compound & symmetry & functional & result \\
\hline
CuP4S3Br & Cmce & r2SCAN+rVV10 shifted to the HSE06 gap & refractive index n (λ → ∞) 2.44; ε∞ 5.97; n at 589 nm 2.59; long-wavelength Δn 0.196; optical anisotropy Δn (589 nm) 0.244; threshold energy for direct absorption of 1 per micrometer 2.97 eV \\
K2Na3TlCl6 & C2/m & r2SCAN+rVV10 shifted to the HSE06 gap & refractive index n (λ → ∞) 1.69; ε∞ 2.86; n at 589 nm 1.72; long-wavelength Δn 0.020; optical anisotropy Δn (589 nm) 0.021; Abbe number 32 \\